DFT results

| Formula | Functional | Valence offset (film less substrate) [eV] | Conduction offset (film less substrate) [eV] |
|---|---|---|---|
| Pm$\bar{3}$m BaZrO$_3$ (110) on a Pn$\bar{3}$m Cu$_2$O (110) substrate | r2SCAN+rVV10 with HSE06 band edges | -2.33 | 0.397 |